Computed values

ScMoSi (space group P-62m), (10-12) surface
functional: r2SCAN meta-GGA
work function: 3.50 eV

(01$\bar{1}$8) Ta$_3$C$_2$ surface (space group R$\bar{3}$m, rhombohedral)
functional: r2SCAN meta-GGA
surface energy: 2.61 J/m²

γ-ZnCl$_2$, at 300 K
functional: r2SCAN+rVV10
κ$_L$ along a: 4.0 W m-1 K-1
b-axis lattice thermal conductivity: 4.0 W m-1 K-1
κ$_L$,c: 0.49 W m-1 K-1

Cu$_2$BaO$_2$ (space group I4$_1$/amd, tetragonal), +4.5% shear strain between [100] and [001]
functional: HSE06 hybrid DFT
frequency of the lowest Γ-point optical mode (negative values denote imaginary frequencies): 59.24 cm-1

SnZnSc$_4$N$_2$ (space group P$\bar{6}$m2, hexagonal)
functional: r2SCAN meta-GGA
DOS(E$_F$): 0.58 per eV per atom

η-Sn$_4$Au (space group Ccce, orthorhombic)
functional: r2SCAN meta-GGA
thermal pressure coefficient along the a axis at 300 K: 3.9 MPa/K
b-axis thermal pressure coefficient at 300 K: 3.2 MPa/K
thermal pressure coefficient along the c axis at 300 K: 3.7 MPa/K

TaNb3Au2 (space group Amm2)
functional: HSE06 hybrid DFT
frequency of the lowest Γ-point optical mode (negative values denote imaginary frequencies): 72.00 cm-1

AgCuBa (space group P$\bar{6}$m2, hexagonal)
functional: r2SCAN meta-GGA
ρλ along the worst axis: 28.4 ×10⁻¹⁶ Ω m²

NiCu$_2$O$_4$ (space group Fdd2, orthorhombic)
functional: r2SCAN+U
V$_{zz}$(Cu): -14.6 ×10²¹ V/m²
η of the EFG at Cu: 0.01
unsigned quadrupole coupling constant (QCC) of Cu: 77.5 MHz
frequency of the uppermost Cu NQR line: 38.7 MHz
V$_{zz}$(Ni): -5.60 ×10²¹ V/m²
η of the EFG at Ni: 0.11

(010) Ga$_2$Te$_3$ surface (space group Cc, monoclinic), outermost layer GaTe$_2$, subsurface Te
functional: r2SCAN+rVV10
depth of empty surface states below the conduction band minimum: 0.23 eV
direction-averaged surface stress (tensile positive): 0.0 N/m

NaPO$_3$ (space group P$\bar{1}$, triclinic)
functional: r2SCAN+SOC
VB spin splitting: 0.00 meV
valence-band spin-splitting coefficient α: 0.00 eV Å
conduction-band spin splitting: 0.00 meV
conduction band spin splitting parameter α$_c$: 0.00 eV Å

Ni$_2$LaP$_2$ (space group I4/mmm, tetragonal), at 2.5 GPa
functional: r2SCAN meta-GGA
(V − V$_0$)/V$_0$: -2.099 %

CuLaAs$_2$ (space group I4/mmm, tetragonal)
functional: r2SCAN meta-GGA
volume: 20.8 Å³ per atom

In$_3$AlN$_2$PAs (space group P1, triclinic), -3% uniaxial strain along [001], other dimensions held
functional: HSE06 hybrid DFT
frequency of the lowest Γ-point optical mode (negative values denote imaginary frequencies): 81.60 cm-1

Pb$_2$MgI$_6$ (space group C2/m, monoclinic), -1.5% uniaxial strain along [010]
functional: r2SCAN+D3(BJ)
calculated bandgap energy: 2.84 eV

perovskite CuRbF$_3$ (space group I4/mcm, tetragonal)
functional: r2SCAN meta-GGA
average on-site harmonic force constant for rubidium: 52 N/m
average on-site harmonic force constant for copper: 236 N/m
average on-site harmonic force constant for fluorine: 92 N/m

C15 Rh$_2$La
functional: r2SCAN meta-GGA
magnetization M: 0.00 Bohr magnetons per atom

C$_{11}$H$_{17}$N$_5$S$_2$ (space group P$\bar{1}$, triclinic)
functional: r2SCAN+rVV10
S 3p electron count per atom (filled states): 3.8
mean energy of the filled sulfur 3p states measured from the valence band edge: -2.83 eV

La6C2NS3 (space group C2/m)
functional: r2SCAN meta-GGA
elastic modulus c$_{46}$: 13.6 GPa

monoclinic BaSi$_2$O$_5$, p-type transport
functional: r2SCAN+SOC
remark: The holes are so heavy that they may hop rather than move in bands, which the calculation assumes
absolute Seebeck coefficient S(T = 600 K) at doping level N = 1e+18 cm⁻³: 772 μV K⁻¹
absolute Seebeck coefficient S(T = 600 K) at doping level N = 1e+19 cm⁻³: 573 μV K⁻¹
absolute Seebeck coefficient S(T = 600 K) at doping level N = 1e+20 cm⁻³: 376 μV K⁻¹
absolute Seebeck coefficient S(T = 600 K) at doping level N = 1e+21 cm⁻³: 188 μV K⁻¹

AcPbO$_2$Br (space group I4mm, tetragonal)
functional: r2SCAN+rVV10
unsigned quadrupole coupling constant (QCC) of O: 2.68 MHz
frequency of the uppermost O NQR line: 0.730 MHz
V$_{zz}$(Br): -3.93 ×10²¹ V/m²
η of the EFG at Br: 0.00
unsigned quadrupole coupling constant (QCC) of Br: 29.4 MHz
frequency of the uppermost Br NQR line: 14.7 MHz

Ga$_3$Cd (space group Cmmm, orthorhombic)
functional: DFT (PBEsol)
average DOS within approximately ±0.2 eV of the Fermi level: 0.338 states/eV per atom
mean Fermi velocity ⟨v$_F$⟩: 12.24 10⁵ m/s

NiY$_2$Si$_3$ (space group P6/mmm, hexagonal)
functional: r2SCAN meta-GGA
ρλ along the worst axis: 23.4 ×10⁻¹⁶ Ω m²

(110) AuTa$_8$ surface (space group I4/mmm, tetragonal), 20.4 Å film
functional: DFT (PBEsol)
work function: 4.89 eV

ZnScRbCl$_6$ (space group P312, trigonal)
functional: HSE06+BSE
lowest direct exciton binding energy: 1.511 eV
energy of the first bright exciton: 3.777 eV
n(589 nm) with excitonic effects: 1.863

Al$_3$GaInN$_5$ (space group R3m, rhombohedral)
functional: DFT (PBEsol)
remark: doubtful
static dielectric constant ε$_0$: 10.0

AmCs$_4$O$_6$ (space group R$\bar{3}$c, rhombohedral)
functional: r2SCAN meta-GGA
site-projected magnetic moment of Am: 1.34 Bohr magnetons
site-projected magnetic moment of O: -0.09 Bohr magnetons

Rh$_4$RuV (space group Cmmm, orthorhombic)
functional: r2SCAN meta-GGA
elastic shear modulus: 153 GPa
Young's modulus E: 389 GPa
Poisson's ratio ν: 0.27
theoretical density: 11.5 g/cc
inverse volume compressibility: 280 GPa
A$_U$: 0.56

γ-MnO$_2$ (space group C2/m, monoclinic)
functional: r2SCAN+U
elastic shear modulus: 84.3 GPa
Young's modulus E: 220 GPa
Poisson's ratio ν: 0.30
theoretical density: 4.97 g/cc
inverse volume compressibility: 172 GPa
A$_U$: 3.5
lab value: MnO2 (pyrolusite, P42/mnm): density 5.08 g/cm³, bulk modulus 260 GPa (isothermal)

Pt7InAs2 (space group I4/mmm)
functional: r2SCAN meta-GGA
elastic modulus c$_{11}$: 263 GPa
elastic modulus c$_{12}$: 189 GPa
elastic modulus c$_{13}$: 164 GPa
elastic modulus c$_{33}$: 235 GPa
elastic modulus c$_{44}$: 57.6 GPa
elastic modulus c$_{66}$: 117 GPa

SrAlSi2 (space group P-3m1)
functional: r2SCAN meta-GGA
unsigned quadrupole coupling constant (QCC) of Al: 2.41 MHz
frequency of the uppermost Al NQR line: 0.723 MHz

MnLiPO$_4$ (space group Cmcm, orthorhombic), at 600 K
functional: r2SCAN+U
phonon frequency below which 50% of the heat is carried for a grain size of 100 nm: 100 cm-1
phonon frequency below which 90% of the heat is carried for a grain size of 100 nm: 312 cm-1